{"formula": "MgZn2O3", "sg": "I-4m2", "xc": "revPBE", "volume of the conventional unit cell [Å³]": 151.4, "number of atoms in the cell": 12, "volume per atom [Å³]": 12.62}
{"formula": "Ba3Cu2Ga", "sg": "P63/mcm", "xc": "r2SCAN", "cell volume V [Å³]": 906.0, "number of formula units Z": 4, "volume per atom [Å³]": 37.75}
{"formula": "LiCa5Ag5Sn", "sg": "Imm2, no. 44", "xc": "HSE06", "unit cell volume [Å³]": 600.4, "number of formula units Z": 2}
{"formula": "AlIn3Sb2As2", "sg": "Pm, no. 6", "xc": "PET-OMAD-S (machine-learned potential)", "volume of the unit cell [Å³]": 239.0, "number of formula units Z": 1}
{"formula": "Cd3Se2Te", "sg": "Immm", "xc": "revTPSS", "cell volume (12 atoms) [Å³]": 293.7}
{"formula": "RuInF6", "sg": "R-3m, no. 166", "xc": "LDA", "remark": "not the ground state; doubtful", "conventional cell volume (hexagonal axes, 24 atoms) [Å³]": 284.8}
{"formula": "Ti4CrC3", "sg": "Pbcm, no. 57", "xc": "r2SCAN", "conventional cell volume [Å³]": 389.4, "number of formula units Z": 4}
{"formula": "Pt2AgZn", "sg": "P4/mmm, no. 123", "xc": "PBEsol", "unit-cell volume (4 atoms) [Å³]": 59.41}
{"formula": "LuCoBN", "sg": "P4/nmm, no. 129", "xc": "r2SCAN+rVV10", "unit cell volume [Å³]": 84.44, "number of formula units Z": 2}
{"formula": "Pt2CuAl", "sg": "Pmmm, no. 47", "xc": "MS-B86bl", "cell volume V (Z = 1) [Å³]": 54.51}
{"formula": "B8 beryllium telluride", "xc": "PBEsol", "volume of the conventional unit cell [Å³]": 74.80, "number of formula units Z": 2, "volume per atom [Å³]": 18.70}
{"formula": "CsLiMgO2", "sg": "C2/m, no. 12", "xc": "HISS", "unit cell volume (Z = 4) [Å³]": 301.3}
{"formula": "Na4MgTe2Cl2", "sg": "I4/mmm, no. 139", "xc": "PBE+D3(BJ)", "unit cell volume (18 atoms) [Å³]": 454.3}
{"formula": "VNbC2", "sg": "P-6m2", "xc": "PBEsol", "cell volume [Å³]": 46.91, "number of atoms in the cell": 4, "volume per atom [Å³]": 11.73}
{"formula": "orthorhombic palladium diselenide", "sg": "Pbca, no. 61", "xc": "PBEsol", "cell volume V (Z = 4) [Å³]": 232.9}
{"formula": "CaCu2Ga", "sg": "R-3m", "xc": "PBEsol+D3(BJ)", "cell volume V (hexagonal axes, Z = 3) [Å³]": 211.3}
{"formula": "HfCuGeSi", "sg": "P4/nmm, no. 129", "xc": "MACE-MPA-0 (machine-learned potential)", "conventional cell volume (Z = 2) [Å³]": 126.3}
{"formula": "Y2Ga4AlInN8", "sg": "Amm2", "xc": "r2SCAN", "cell volume (32 atoms) [Å³]": 425.5, "volume per atom [Å³]": 13.30}
{"formula": "K2AgCuF6", "sg": "Fm-3m, no. 225", "xc": "r2SCAN", "unit cell volume [Å³]": 586.0, "number of formula units Z": 4, "volume per atom [Å³]": 14.65}
{"formula": "GeSiO4", "sg": "P21212", "xc": "PBEsol", "volume of the unit cell [Å³]": 101.5, "number of formula units Z": 2}
{"formula": "RuCo2NiSi8", "sg": "Cm, no. 8", "xc": "PBE", "conventional cell volume (24 atoms) [Å³]": 324.1}
{"formula": "Fe2SnPb", "sg": "Imm2", "xc": "SevenNet-l3i5 (machine-learned potential)", "unit cell volume [Å³]": 465.4, "number of atoms in the cell": 24}
{"formula": "CaTl3", "sg": "Pm-3m, no. 221", "xc": "PBE", "unit cell volume (Z = 1) [Å³]": 117.3}
{"formula": "VNiAs2", "sg": "Pnma", "xc": "r2SCAN", "unit cell volume [Å³]": 225.3, "number of atoms in the cell": 16}
{"formula": "Au4Pd3", "sg": "Immm, no. 71", "xc": "r2SCAN", "volume of the conventional unit cell (14 atoms) [Å³]": 228.9}
{"formula": "wurtzite gallium arsenide", "sg": "P63mc, no. 186", "xc": "HSE06", "volume of the unit cell (Z = 2) [Å³]": 91.74}
{"formula": "Ir2MnAl", "sg": "P4/mmm, no. 123", "xc": "r2SCAN", "volume of the conventional unit cell [Å³]": 54.92, "number of formula units Z": 1, "volume per atom [Å³]": 13.73}
{"formula": "La3Tl3Se2STe3", "sg": "Cm", "xc": "sX-LDA", "unit-cell volume (24 atoms) [Å³]": 793.2, "volume per atom [Å³]": 33.05}
{"formula": "ordered Sn0.375Si0.125Ge0.5", "sg": "P-43m, no. 215", "xc": "SevenNet-0 (machine-learned potential)", "unit-cell volume [Å³]": 221.9, "number of atoms in the cell": 8}
{"formula": "BaPd2Si2", "sg": "P4/nmm, no. 129", "xc": "r2SCAN", "volume of the conventional unit cell (Z = 2) [Å³]": 208.8, "volume per atom [Å³]": 20.88}
{"formula": "indium monosulfide (InS)", "sg": "R-3m, no. 166", "xc": "r2SCAN+D3(BJ)", "unit cell volume (hexagonal axes, Z = 6) [Å³]": 318.1, "volume per atom [Å³]": 26.51}
{"formula": "potassium tetrabromopalladate(II) (K2PdBr4)", "sg": "P4/mmm, no. 123", "xc": "PBE", "cell volume (Z = 1) [Å³]": 251.9, "volume per atom [Å³]": 35.99}